Within r²SCAN, Y2RhPt5 (Pbam, no. 55) is found to have a field gradient Vzz (Y) of -0.61 ×10²¹ V/m², a field gradient's asymmetry (Y) of 0.13 and a field gradient's asymmetry (Rh) of 0.07.
Y3IrPdAgIn3 (P-6, no. 174) was studied in r²SCAN, where its field gradient Vzz (Ag) equals 4.31 ×10²¹ V/m², its field gradient's asymmetry (Ag) equals 0.00, its field gradient Vzz (In) equals -10.4 ×10²¹ V/m², its field gradient's asymmetry (In) equals 0.38, its quadrupole coupling size (In) equals 194 MHz and its highest NQR line (In) equals 32.0 MHz.
Within r²SCAN+U, Cs2V3MoF12 (R-3m) is found to have a field gradient Vzz (Cs) of -0.13 ×10²¹ V/m², a field gradient's asymmetry (Cs) of 0.00, a quadrupole coupling size (Cs) of 0.011 MHz, a highest NQR line (Cs) of 0.002 MHz, a field gradient Vzz (V) of 1.37 ×10²¹ V/m² and a field gradient's asymmetry (V) of 0.69.
Within r²SCAN, Li4Cd2Sn (R-3m, no. 166) is found to have a field gradient Vzz (Cd) of -1.46 ×10²¹ V/m², a field gradient's asymmetry (Cd) of 0.00, a field gradient Vzz (Sn) of 4.46 ×10²¹ V/m² and a field gradient's asymmetry (Sn) of 0.00.
Within r²SCAN+rVV10, Ba2RhZn (R3m, no. 160) is found to have a field gradient Vzz (Rh) of 7.07 ×10²¹ V/m², a field gradient's asymmetry (Rh) of 0.00, a field gradient Vzz (Zn) of 8.32 ×10²¹ V/m², a field gradient's asymmetry (Zn) of 0.00, a quadrupole coupling size (Zn) of 24.5 MHz and a highest NQR line (Zn) of 7.36 MHz.
MgCoSb (R-3m, no. 166) was studied in r²SCAN, where its field gradient Vzz (Mg) equals -0.18 ×10²¹ V/m², its field gradient's asymmetry (Mg) equals 0.16, its quadrupole coupling size (Mg) equals 0.863 MHz, its highest NQR line (Mg) equals 0.257 MHz, its field gradient Vzz (Co) equals 0.59 ×10²¹ V/m² and its field gradient's asymmetry (Co) equals 0.29.
Within r²SCAN, Sc6SbP3S2 (C2/m) is found to have a field gradient Vzz (Sb) of -2.16 ×10²¹ V/m², a field gradient's asymmetry (Sb) of 0.60, a quadrupole coupling size (Sb) of 28.3 MHz, a highest NQR line (Sb) of 8.02 MHz, a field gradient Vzz (S) of -0.73 ×10²¹ V/m² and a field gradient's asymmetry (S) of 0.24.
Ru2ZnSi2 (P4/mbm) was studied in r²SCAN, where its field gradient Vzz (Ru) equals 3.40 ×10²¹ V/m², its field gradient's asymmetry (Ru) equals 0.95, its quadrupole coupling size (Ru) equals 37.8 MHz, its highest NQR line (Ru) equals 10.1 MHz, its field gradient Vzz (Zn) equals 11.4 ×10²¹ V/m² and its field gradient's asymmetry (Zn) equals 0.00.
Within r²SCAN, Y4Pd15Sn (P4/mmm) is found to have a field gradient Vzz (Sn) of -2.53 ×10²¹ V/m² and a field gradient's asymmetry (Sn) of 0.00.
CoVAsO6 (P-31c, no. 163) was studied in r²SCAN+U, where its field gradient Vzz (Co) equals 8.53 ×10²¹ V/m², its field gradient's asymmetry (Co) equals 0.00, its quadrupole coupling size (Co) equals 86.6 MHz, its highest NQR line (Co) equals 18.6 MHz, its field gradient Vzz (V) equals 2.68 ×10²¹ V/m² and its field gradient's asymmetry (V) equals 0.00.
Within r²SCAN+rVV10, K2Zn3SnAs4 (Cm, no. 8) is found to have a field gradient Vzz (Sn) of -4.33 ×10²¹ V/m² and a field gradient's asymmetry (Sn) of 0.36.
Within r²SCAN, ErNi2Al3 (P6/mmm) is found to have a field gradient Vzz (Ni) of -1.42 ×10²¹ V/m², a field gradient's asymmetry (Ni) of 0.64, a quadrupole coupling size (Ni) of 5.58 MHz and a highest NQR line (Ni) of 2.97 MHz.
Ba3Ag4Zn2 (C2/m, no. 12) was studied in r²SCAN, where its field gradient Vzz (Zn) equals 5.71 ×10²¹ V/m², its field gradient's asymmetry (Zn) equals 0.06, its quadrupole coupling size (Zn) equals 16.8 MHz and its highest NQR line (Zn) equals 5.05 MHz.
VSb3(PO4)6 (R3, no. 146) was studied in r²SCAN+U, where its field gradient Vzz (V) equals 8.30 ×10²¹ V/m², its field gradient's asymmetry (V) equals 0.00, its quadrupole coupling size (V) equals 10.4 MHz and its highest NQR line (V) equals 2.24 MHz.
Mg2ZnSnF8 (Cmmm, no. 65) was studied in r²SCAN, where its field gradient Vzz (Mg) equals 1.26 ×10²¹ V/m², its field gradient's asymmetry (Mg) equals 0.53, its quadrupole coupling size (Mg) equals 6.07 MHz, its highest NQR line (Mg) equals 1.73 MHz, its field gradient Vzz (Zn) equals 2.28 ×10²¹ V/m² and its field gradient's asymmetry (Zn) equals 0.87.
Y2IrAl4Ge2 (I4/mmm, no. 139) was studied in r²SCAN, where its field gradient Vzz (Ge) equals -0.66 ×10²¹ V/m², its field gradient's asymmetry (Ge) equals 0.00, its quadrupole coupling size (Ge) equals 3.11 MHz and its highest NQR line (Ge) equals 0.518 MHz.
Within r²SCAN, Ir3InB (Pm-3m, no. 221) is found to have a field gradient Vzz (In) of 0.00 ×10²¹ V/m² and a field gradient Vzz (B) of 0.00 ×10²¹ V/m².
Within r²SCAN, Pd3Ag2Au6 (C2/m, no. 12) is found to have a field gradient Vzz (Ag) of -0.36 ×10²¹ V/m² and a field gradient's asymmetry (Ag) of 0.26.
Zr2Rh4Ir2B (I4/mmm, no. 139) was studied in r²SCAN, where its field gradient Vzz (Zr) equals 1.74 ×10²¹ V/m², its field gradient's asymmetry (Zr) equals 0.00, its quadrupole coupling size (Zr) equals 7.41 MHz, its highest NQR line (Zr) equals 2.22 MHz and its field gradient's asymmetry (Rh) equals 0.56.
LaRuIrP2 (P4/nmm) was studied in r²SCAN, where its field gradient Vzz (La) equals -1.46 ×10²¹ V/m², its field gradient's asymmetry (La) equals 0.00, its quadrupole coupling size (La) equals 7.30 MHz, its highest NQR line (La) equals 1.56 MHz and its field gradient's asymmetry (Ru) equals 0.00.
Zr8Te2S (C2/m, no. 12) was studied in r²SCAN, where its field gradient Vzz (Te) equals -9.67 ×10²¹ V/m², its field gradient's asymmetry (Te) equals 0.20, its field gradient Vzz (S) equals -1.90 ×10²¹ V/m², its field gradient's asymmetry (S) equals 0.19, its quadrupole coupling size (S) equals 3.19 MHz and its highest NQR line (S) equals 1.60 MHz.
Within r²SCAN+rVV10, RuI2Br (Ama2, no. 40) is found to have a field gradient Vzz (Ru) of 3.24 ×10²¹ V/m², a field gradient's asymmetry (Ru) of 0.58, a quadrupole coupling size (Ru) of 36.0 MHz, a highest NQR line (Ru) of 10.2 MHz, a field gradient Vzz (Br) of -33.9 ×10²¹ V/m² and a field gradient's asymmetry (Br) of 0.18.
Within r²SCAN, RbV2O4(IO3)3 (Ima2, no. 46) is found to have a field gradient Vzz (Rb) of 3.68 ×10²¹ V/m², a field gradient's asymmetry (Rb) of 0.01, a quadrupole coupling size (Rb) of 11.9 MHz, a highest NQR line (Rb) of 5.94 MHz, a field gradient Vzz (V) of 6.94 ×10²¹ V/m² and a field gradient's asymmetry (V) of 0.89.
Within r²SCAN+U, KGdCu2F8 (I422) is found to have a field gradient Vzz (K) of 1.99 ×10²¹ V/m², a field gradient's asymmetry (K) of 0.00, a quadrupole coupling size (K) of 2.90 MHz, a highest NQR line (K) of 1.45 MHz, a field gradient Vzz (Gd) of 5.55 ×10²¹ V/m² and a field gradient's asymmetry (Gd) of 0.00.
MnPtAsO6 (C2/c) was studied in r²SCAN+U, where its field gradient Vzz (Mn) equals -3.98 ×10²¹ V/m², its field gradient's asymmetry (Mn) equals 0.44, its quadrupole coupling size (Mn) equals 31.8 MHz, its highest NQR line (Mn) equals 9.20 MHz, its field gradient Vzz (As) equals 4.05 ×10²¹ V/m² and its field gradient's asymmetry (As) equals 0.49.
Ni8ZnGe2 (Immm, no. 71) was studied in r²SCAN, where its field gradient Vzz (Zn) equals 0.26 ×10²¹ V/m², its field gradient's asymmetry (Zn) equals 0.57, its quadrupole coupling size (Zn) equals 0.770 MHz, its highest NQR line (Zn) equals 0.219 MHz, its field gradient Vzz (Ge) equals -1.65 ×10²¹ V/m² and its field gradient's asymmetry (Ge) equals 0.77.
Within r²SCAN, RbPtGe2 (Cmcm, no. 63) is found to have a field gradient Vzz (Rb) of -4.98 ×10²¹ V/m², a field gradient's asymmetry (Rb) of 0.64, a quadrupole coupling size (Rb) of 16.1 MHz, a highest NQR line (Rb) of 8.58 MHz and a field gradient Vzz (Ge) of -2.48 ×10²¹ V/m².
In2BiTe (R-3m, no. 166) was studied in r²SCAN+rVV10, where its field gradient Vzz (In) equals 0.39 ×10²¹ V/m², its field gradient's asymmetry (In) equals 0.00, its quadrupole coupling size (In) equals 7.27 MHz, its highest NQR line (In) equals 1.21 MHz, its field gradient Vzz (Bi) equals -6.78 ×10²¹ V/m² and its field gradient's asymmetry (Bi) equals 0.00.
AgGe3Te4 (Pm, no. 6) was studied in r²SCAN+rVV10, where its field gradient Vzz (Ag) equals 0.47 ×10²¹ V/m² and its field gradient's asymmetry (Ag) equals 0.61.
Sm4Ge3S12 (R3c, no. 161) was studied in r²SCAN, where its field gradient Vzz (Ge) equals 4.84 ×10²¹ V/m², its field gradient's asymmetry (Ge) equals 0.73, its quadrupole coupling size (Ge) equals 23.0 MHz and its highest NQR line (Ge) equals 3.65 MHz.
Within r²SCAN, Rh3SnTe5 (P2/m) is found to have a field gradient Vzz (Sn) of 18.6 ×10²¹ V/m² and a field gradient's asymmetry (Sn) of 0.04.
RhZnIn (Cmcm, no. 63) was studied in r²SCAN, where its field gradient Vzz (In) equals 11.0 ×10²¹ V/m², its field gradient's asymmetry (In) equals 0.18, its quadrupole coupling size (In) equals 206 MHz and its highest NQR line (In) equals 34.3 MHz.